Simulation summary

Task: estimate the r²SCAN+rVV10 result for ordered Mg₀.₂₅Cd₀.₇₅Te in P4̄3m, cubic (at 300 K).
Answer: frequency at 50% cumulative lattice thermal conductivity 22 cm⁻¹ and frequency at 90% cumulative lattice thermal conductivity 54 cm⁻¹

Task: estimate the r²SCAN+rVV10 result for CsBa₂SnS₄Cl in I4/mcm, tetragonal (at 600 K).
Answer: frequency at 50% cumulative lattice thermal conductivity 35 cm⁻¹ and frequency at 90% cumulative lattice thermal conductivity 96 cm⁻¹